Computed values

| compound | symmetry | functional | result |
|---|---|---|---|
| V4W | R-3m | PET-OMat-S (machine-learned potential) | elastic modulus C44 43.58 GPa; Hill-averaged Poisson ratio 0.423; vL (polycrystal) 4.998 km/s; S-wave velocity of the polycrystalline material 1.828 km/s; Debye temperature (elastic) 256.5 K |
| Al3Co4Si | P4/mmm, no. 123 | MACE-MPA-0 (machine-learned potential) | elastic modulus C44 138.6 GPa; highest Γ-point phonon frequency of the simulation cell 395.6 cm^-1; Hill-averaged Poisson ratio 0.273; vL (polycrystal) 7.380 km/s; S-wave velocity of the polycrystalline material 4.125 km/s; Debye temperature (elastic) 609.8 K |
| Bi2MgSn | I-42d, no. 122 | DFT (PBEsol) | elastic modulus C44 15.15 GPa; Hill-averaged Poisson ratio 0.353; vL (polycrystal) 2.765 km/s; S-wave velocity of the polycrystalline material 1.319 km/s; Debye temperature (elastic) 132.2 K |
| Al3Fe2 | I4/mmm, no. 139 | MACE-MPA-0 (machine-learned potential) | elastic modulus C44 136.5 GPa; Hill-averaged Poisson ratio 0.231; vL (polycrystal) 7.300 km/s; S-wave velocity of the polycrystalline material 4.319 km/s; Debye temperature (elastic) 618.9 K |